Calculated properties

LaPdAl [Pbcm, #57] was studied in r²SCAN, where its bulk resistivity times mean free path along the axis where the product is largest equals 24.5 ×10⁻¹⁶ Ω m².

BaLa2O4 [Fd-3m, #227] (300 K) was studied in r²SCAN, where its median mean free path of heat-carrying phonons equals 100 nm, its median group velocity of heat-carrying phonons equals 2.2 km s⁻¹ and its median phonon lifetime (heat-carrying modes) equals 32 ps.

Within r²SCAN, ZnInPS [R3m, #160] (300 K) is found to have a median mean free path of heat-carrying phonons of 170 nm, a median group velocity of heat-carrying phonons of 2.5 km s⁻¹ and a median phonon lifetime (heat-carrying modes) of 64 ps.

Within r2SCAN with HSE06 band edges, Na on Ag's site in orthorhombic Ag2SO4 [Fddd] (in the growth that favours it most) is found to have a defect formation energy with E_F halfway between the VBM and CBM of 0.17 eV.